DFT results

crystal & space group & theory & remark & mean atomic volume [Å^3/atom] \\
\hline
ScWRu₂ & P4/mmm, No. 123 & r²SCAN & - & 15 \\
K₃NpBr₆ & P2₁/c, No. 14 & r2SCAN+rVV10 & - & 36 \\
AlGaS₂Se & Cm, No. 8 & SevenNet-0+D3(BJ) (machine-learned potential) & - & 22 \\
SbN & C2/m & SCAN+rVV10 & - & 30 \\
NaSbO₂ & C2/c, No. 15 & r²SCAN & - & 15 \\
KUVCl₆ & P3̄1c, No. 163 & r2SCAN+U+rVV10 & - & 29 \\
NaInH₄ & Cmcm, No. 63 & GAM & doubtful: it relaxed to a cell whose proportions differ from the given one's by over 8% & 17 \\
SrAgGa₂Ge & Imm2, No. 44 & r²SCAN & - & 21 \\